Computed values

When BaSrLaTaO6 (Cm) (-3% uniaxial strain along [001]) is calculated with DFT-PBEsol, the elastic strain energy is 7.483 meV per atom and the uniaxial tensile stress (negative in compression) is -4.988 GPa. We ran r2SCAN+rVV10 on C8H8N2 (P212121) and found that its energy offset between the first and second valence bands is 0.00 eV. When Fe2TiO4 (Imma) is calculated with BEEF-vdW, the a-axis length is 5.924 Å, the lattice constant b is 6.030 Å and the unit cell dimension c is 8.681 Å. When Ti4Fe3Cu (#123) is calculated with DFT-r2SCAN, the main component V_zz of the EFG tensor at Cu is -1.78 ×10²¹ V/m², the EFG asymmetry (Cu) is 0.00, the magnitude of C_Q(Cu) is 9.49 MHz and the highest zero-field quadrupole resonance frequency of the Cu nuclei is 4.74 MHz. When Sr2MgP2 (#36) (absolute temperature 300 K) is calculated with r2SCAN+rVV10, the lattice contribution to the thermal conductivity is 3.6 W/(m·K), the lattice thermal conductivity without isotope scattering is 3.7 W/(m·K), the lattice thermal conductivity κ_L for 100 nm grains is 2.3 W/(m·K), the lattice thermal diffusivity α_L is 2.5 mm²/s, the volumetric specific heat at constant volume is 1.44 MJ/(m³ K) and the heat-capacity-weighted anharmonic linewidth (% of frequency) is 1.5. When the interface between Li(110) and Zr-terminated SrZrO3(101) (orthorhombic perovskite structure) is calculated with r2SCAN+rVV10 with HSE06 band edges, the electron injection barrier is 0.68 eV. We ran r2SCAN+rVV10 on the Ti2AlC(0001)/cubic CdS(110) interface, lattice match 3 and found that its shortest interatomic distance across the interface is 2.41 Å and its interface dipole (ID) is 0.358 eV. When hexagonal C40 TiSi2 (absolute temperature 600 K) is calculated with DFT-r2SCAN (remark: metallic, and in good metals electrons carry most of the heat; by r2SCAN, their part is 54 W/(m K) at 300 K; the lattice part leaves out scattering by electrons, so may be too high), the phononic part of the thermal conductivity for heat flow along the crystallographic a axis is 9.2 W/(m·K), the b-axis lattice thermal conductivity is 9.2 W/(m·K) and the LTC along the c-axis is 11 W/(m·K). We ran DFT-HSE06 on Ag4Sn (#166) and found that its density of states within about 0.2 eV of the Fermi energy is 0.204 states/eV per atom. We ran r2SCAN+U on FeInF6 (R-3) and found that its occupation n_2p per F atom is 5.7 and its band center ε_2p − E_VBM of occupied F states is -2.07 eV. When CuPdPt2O6 (Cmmm) (temperature: 300) is calculated with Boltzmann equation in PET-OMat, on a structure that the potential relaxed and DFT didn't, the MLIP-BTE fraction of phonon thermal conductivity arising from intermode tunneling at 300 K is 0.95 %, the 4-phonon scattering normalised by total scattering for heat-transporting modes at 300 K (phonon Boltzmann equation, MLFF) is 4.0 %, the phonon mean free path at which the normalized cumulative κ_L reaches 0.5 (BTE with an MLFF, T = 300 K) is 63.9 nm, the lattice contribution to the a-axis thermal conductivity at 300 K (MLFF + BTE) is 19.01 W/(m·K), the κ_L along b at 300 K (BTE, MLIP) is 14.33 W/(m·K) and the c-axis lattice thermal conductivity at 300 K from the Boltzmann transport equation with a machine-learned potential is 43.88 W/(m·K). When Cs2LiCrI6 (#164) is calculated with r2SCAN + spin-orbit coupling, the magnetocrystalline anisotropy constant is 0.064 MJ/m³. When Nd2Ti3O8Cl2 (Pbcn) is calculated with r2SCAN shifted to the HSE06 gap, the refractive index along the a axis at 589 nm is 2.12, the n (E ∥ b, λ = 589 nm) is 2.11 and the refractive index along the c axis at 589 nm is 2.14. We ran DFT-r2SCAN on Sc7Sn3N2 (#65) and found that its E_form is -1.18 eV/atom. When Na2ZrGeO5 (#14) is calculated with DFT-r2SCAN, the mean Bader basin volume V_Bader of Na is 8.8 Å³, the mean Bader basin volume V_Bader of Zr is 10.1 Å³, the mean Bader basin volume V_Bader of Ge is 8.1 Å³ and the mean Bader basin volume V_Bader of O is 16.6 Å³. When La2Pd3CuGa4 (#115) is calculated with DFT-r2SCAN, the volume-normalized absorption cross section of a small nanosphere in water (400–700 nm) is 29 μm²/μm³ and the volume-normalized absorption cross section of a small nanosphere in water (700–1350 nm) is 4.8 μm²/μm³.